DFT results

[DFT (r2SCAN)] ZrTi2AuO (P4/mmm): conventional cell volume = 76.30 Å³, number of formula units Z = 1
[PET-MAD-S 1.6 (machine-learned potential)] Ta2NbMo2C5 (I4/mmm): conventional cell volume = 217.1 Å³, number of formula units Z = 2
[DFT (PBEsol)] SnCuAuZr (Pmmm, no. 47): conventional cell volume = 71.65 Å³, number of atoms in the cell = 4
[DFT (r2SCAN)] Pd2RbS3 (R-3m, no. 166): conventional cell volume (hexagonal axes, Z = 6) = 866.5 Å³
[GFN1-xTB (tight binding)] SnSi3 (P-4m2, no. 115): conventional cell volume (4 atoms) = 96.45 Å³
[DFT (LDA)] MoC2 (P6222): conventional cell volume = 76.11 Å³, number of atoms in the cell = 9, volume per atom = 8.457 Å³
[PET-OMat-S (machine-learned potential)] MoTa4 (P-1, no. 2): conventional cell volume = 88.69 Å³, number of formula units Z = 1
[SevenNet-0 (machine-learned potential)] BaSWO6 (P3, no. 143) (remark: doubtful: it relaxed to a cell whose proportions differ from the given one's by over 8%): conventional cell volume = 146.4 Å³, number of formula units Z = 1, volume per atom = 16.27 Å³
[DFT (PBEsol)] NbKO3 (P4mm, no. 99): conventional cell volume (Z = 1) = 64.00 Å³, volume per atom = 12.80 Å³
[DFT (r2SCAN)] WNb5Ca4CsO20 (P-1, no. 2): conventional cell volume = 469.0 Å³, number of atoms in the cell = 31
[r2SCAN+rVV10] PaTb3K3S8 (R-3m, no. 166): conventional cell volume (hexagonal axes) = 1241 Å³, number of formula units Z = 3
[rev-vdW-DF2] MnTe4 (P4/mcc, no. 124) (remark: not the ground state): conventional cell volume (10 atoms) = 281.1 Å³
[SCAN] Bi2CaO6 (P-31m, no. 162): conventional cell volume = 133.2 Å³, number of formula units Z = 1
[DFT (LDA)] PbBr2 (Cmce, no. 64) (remark: doubtful: a label or description may not fit the structure that was computed): conventional cell volume (Z = 4) = 396.6 Å³
[PET-MAD-S 1.6 (machine-learned potential)] Al6P3SbAs2 (C2, no. 5): conventional cell volume = 544.6 Å³, number of formula units Z = 2
[r2SCAN+U] Fe5Li9O14 (P-1, no. 2): conventional cell volume = 238.8 Å³, number of formula units Z = 1
[DFT (r2SCAN)] AgPbTeF (P4/nmm, no. 129): conventional cell volume = 181.2 Å³, number of formula units Z = 2
[DFT (r2SCAN)] GaPON2 (P21): conventional cell volume = 124.6 Å³, number of formula units Z = 2
[DFT (PBE)] CoRh2CuAl8 (Cmmm): conventional cell volume = 393.2 Å³, number of atoms in the cell = 24, volume per atom = 16.38 Å³
[PET-OMat-S (machine-learned potential)] Hf2LaNaO6 (Fm-3m, no. 225): conventional cell volume = 553.8 Å³, number of formula units Z = 4
[MACE-MPA-0 (machine-learned potential)] HfGa2CdO6 (P-3m1, no. 164): conventional cell volume = 121.0 Å³, number of atoms in the cell = 10, volume per atom = 12.10 Å³
[DFT (PBEsol)] PbCs2Br2ClI (I4mm, no. 107): conventional cell volume (14 atoms) = 619.4 Å³
[DFT (r2SCAN)] GaIn3P2As2 (Amm2, no. 38): conventional cell volume = 410.4 Å³, number of formula units Z = 2
[DFT (PBEsol)] ReO3-type AlF3: conventional cell volume = 46.97 Å³, number of atoms in the cell = 4